DFT results

r²SCAN+rVV10 gives SrAcAgS3 (Cmcm) a mean Bader charge (Ag) of 0.18 e, a mean Bader charge (Sr) of 1.57 e, a mean Bader charge (Ac) of 2.03 e and a mean Bader charge (S) of -1.26 e. r²SCAN+rVV10 gives AlTe (R3̄m) a bulk modulus of 25 GPa. r2SCAN gives KNaS (Pnma) a rms displacement along one axis at 298 K (K) of 0.143 Å, a rms displacement along one axis at 298 K (Na) of 0.135 Å and a rms displacement along one axis at 298 K (S) of 0.117 Å. HSE12s predicts that LiMgPdSn-type CoCrFeGe (+1.6% biaxial strain parallel to (001), zero out-of-plane strain) has a density of states within about 0.2 eV of the Fermi level of 0.442 states/eV per atom, a spin polarisation near the Fermi level of -17.93 % and a largest spin moment on one atom of 3.024 μB. PBEsol+SOC predicts that AgTi (I4₁/amd) has a net magnetic moment of 0.68 μB per atom. r²SCAN+U gives a (112̄0)-oriented surface of F₁₆Mn₇ (R3̄) (remark: may be polar) a surface energy of 0.56 J/m². PBEsol predicts that C₅Hf₄Zr (I4/m) has a formation energy of -0.98 eV per atom. r²SCAN+rVV10 gives CaPbS₄Sr₂ (P2/m) a volume of 26.0 Å³ per atom. r²SCAN+rVV10 gives Bi₂CaS₄ (R3̄m) a mean electron effective mass of 0.33 electron masses. r2SCAN gives Au₃Ca₂Y (Cmmm) a shear modulus of 26 GPa and a Young's modulus of 68 GPa. r²SCAN+DMFT at 600 K with a fixed double counting, paramagnetic predicts that NiPd₆Tl (P4/mmm) (double counting: fixed, bands: r2scan, kelvin: 600) has a paramagnet's gap by DMFT of 0.0 eV, a mass enhancement by DMFT of 1.38, an electronic heat capacity coefficient γ by DMFT, per formula unit of 27.3 mJ/(mol K²), a paramagnet's largest lasting local moment along one axis by DMFT of 0.64 μB and a largest instantaneous local moment along one axis by DMFT of 1.04 μB. LDA predicts that CrFeW₂ (Fm3̄m) (remark: doubtful) has a mean Fermi velocity of 2.935 10⁵ m/s. r2SCAN gives Au₅Mg₄Sb (P4/mmm) an interband ε2 (0.5 eV) of 129, an interband ε2 (0.75 eV) of 99, an interband ε2 (1 eV) of 70, an interband ε2 (1.25 eV) of 39, an interband ε2 (1.5 eV) of 32 and an interband ε2 (2 eV) of 17. r²SCAN+rVV10 gives Sr3CaI2Br6 (C2/m) a mean Bader basin volume (Sr) of 19.9 Å³, a mean Bader basin volume (Ca) of 14.1 Å³, a mean Bader basin volume (I) of 56.1 Å³ and a mean Bader basin volume (Br) of 44.8 Å³. AK13 gives Be2Zn3S5 (R3m) (-1.2% uniaxial strain along [0001]) a calculated smallest direct gap of 4.319 eV. r2SCAN gives CaO₈Ru₂Sr (P3̄m1) (remark: has imaginary modes; without LO-TO splitting) a highest zone-center phonon frequency of 889 cm⁻¹. HSE06+D3 predicts that Pt₂Se₆Zr (C2/m) (-2.4% biaxial strain parallel to (001)) has a mean electron effective mass of 0.44 electron masses. r²SCAN+rVV10 predicts that La4IrPSe2 (P2/m) has a unscreened plasma energy of free electrons of 2.23 eV, a least unscreened plasma energy over polarisations of 1.84 eV, a lowest plasmon of 11.70 eV, a sunlight absorbed by an opaque piece of 67 %, a daylight through a 10 nm film of 50 % and a width of hyperbolic range of 0.11 eV. r²SCAN+rVV10 gives Br₈Cs₄K₃Li (R3̄m) an energy above hull of 68 meV/atom, a cohesive energy of 3.13 eV/atom and a density of 3.49 g/cm³. r2SCAN gives LiN₈NdP₄ (Pnma) an isochoric specific heat at 298 K of 0.512 J/(g K). r²SCAN+U+rVV10 predicts that NaAgMoBr6 (P-31c) has a net magnetic moment of 0.22 μB per atom. r2SCAN gives OsPt₃Si₄Y₂ (P4̄m2) (+1.2% biaxial strain parallel to (001)) a lattice constant a of 4.176 Å, a lattice constant c of 9.810 Å, a density of 10.34 g/cm³, a mean distance to the nearest neighbour of 2.571 Å, a shortest distance from Si to its first shell of neighbours of 2.403 Å and a longest distance from Si to its first shell of neighbours of 2.446 Å. r2SCAN predicts that migration of the Ca interstitial in GaP (F4̄3m) (zinc-blende, 2+ charge state) has a migration barrier (in all three dimensions) of 1.56 eV. HSE06 predicts that the point defect Al_Sn in CdCu₂S₂SnTe₂ (Fmm2) has a transition level above valence band (0/-1) of 0.03 eV and a transition level below conduction band (0/-1) of 0.53 eV.